| compound | space group | method | result |
|---|---|---|---|
| CoY4B14 | P4/mnc, no. 128 | DFT-r2SCAN | volume of the unit cell (Z = 2) 390.6 Å³ |
| Pb4ZnSeTe4 | Imm2, no. 44 | PET-OMat-S (machine-learned potential) | unit-cell volume (Z = 2) 854.2 Å³ |
| SnO | Pmn2_1, no. 31 | r2SCAN+D3(BJ) | cell volume V (4 atoms) 76.71 Å³ |
| AlMoTi2C2 | P6_3mc, no. 186 | DFT-r2SCAN | volume of the conventional unit cell (12 atoms) 148.5 Å³; volume per atom 12.38 Å³ |
| Sn3Ti4Pb7O21 | R3, no. 146 | DFT-r2SCAN | conventional cell volume (hexagonal axes) 1361 Å³; number of atoms in the cell 105 |
| orthorhombic CaCl2 | Pnnm, no. 58 | DFT-PBEsol | volume of the unit cell (6 atoms) 163.6 Å³ |
| Co11PdGa24 | I4/mmm | DFT-r2SCAN | unit cell volume (72 atoms) 1071 Å³ |
| TiHf2SiO8 | P2/m, no. 10 | PET-MAD-S 1.6 (machine-learned potential) | conventional cell volume (12 atoms) 129.5 Å³ |